First-principles data

PBE predicts that the Fe-Pt-Ni compound Fe3Pt2Ni3 in P4mm, #99 (remark: another spin order may be lower) has a total magnetic moment of 11.25 μB per formula unit.

r2SCAN gives the vanadium zinc carbide VZnC in P1, #1 a total spin moment of 0.00 μB per formula unit.

r2SCAN gives the potassium lithium copper sulfide K2LiCu3S4 in C222, #21 a total magnetic moment of 0.00 μB per formula unit.

r2SCAN gives La9ScAl4S21 in R3 a net moment per formula unit of 0.00 μB.

r2SCAN+U predicts that the manganese chromium iodide MnCrI5 in C2/m, #12 has a total magnetic moment of 8.00 μB per formula unit.

r2SCAN gives Mo2Rh4CoNi in Ima2 (remark: another spin order may be lower) a total magnetic moment per formula unit of 1.64 μB.

r2SCAN gives the calcium rhodium oxide CaRh2O4 in P21/m, #11 a magnetic moment of 0.00 μB/formula unit.

r2SCAN gives the calcium silver zinc fluoride Ca2AgZnF8 in P-1, #2 a magnetic moment of 1.00 μB per formula unit.